Computed values

At the DFT (r2SCAN) level, Hf2SnC MAX phase (P63/mmc) shows an electric field gradient (EFG) V_zz at hafnium nuclei of 9.39 ×10²¹ V/m², a (V_xx − V_yy)/V_zz at the Hf site of 0.00, a size of the Hf NMR quadrupolar coupling C_Q of 765 MHz, a maximum hafnium nuclear quadrupole resonance (NQR) frequency of 164 MHz, an electric field gradient (EFG) V_zz at tin nuclei of -28.4 ×10²¹ V/m² and a (V_xx − V_yy)/V_zz at the Sn site of 0.00.
At the DFT (r2SCAN) level, rhombohedral PbRhF₆ (R-3m) shows a cell volume per atom of 13 A^3/atom.
According to r²SCAN + spin-orbit coupling, free holes in orthorhombic K₂SnO₂ (P2₁2₁2₁) has a Seebeck coefficient α for a doping density of 1e+18/cm³ at 600 K of 676 uV/K, a Seebeck coefficient α for a doping density of 1e+19/cm³ at 600 K of 478 uV/K, a Seebeck coefficient α for a doping density of 1e+20/cm³ at 600 K of 284 uV/K and a Seebeck coefficient α for a doping density of 1e+21/cm³ at 600 K of 110 uV/K.
At the GFN1-xTB (tight binding) level, orthorhombic Ga₄Al₄P₅As₃ (Pmm2) shows a cell volume per atom of 22 A^3/atom.
According to HSE06+D3, triclinic C₁₂H₂₄N₂Te₂ (P-1) has a calculated VBM–CBM gap of 1.8 eV.
According to DFT (r2SCAN), cubic Zn₃MnSe₄ (P-43m) has a closest Zn–Se contact distance of 2.50 Å and a closest Mn–Se contact distance of 2.54 Å.
At the r²SCAN+U level, tetragonal Gd₂Ni₂O₅ (P4/mmm) shows a magnetic moment of 0.0 μB per atom.
According to DFT (PBEsol), trigonal Fe₃AlNi₂ (P3m1) (remark: doubtful) has a heat of formation of -0.1 eV per atom.